Calculated properties

HSEsol run on rhombohedral lithium hexafluoroplumbate in R3 finished: unit-cell volume (hexagonal axes) = 330.6 Å³, number of formula units Z = 3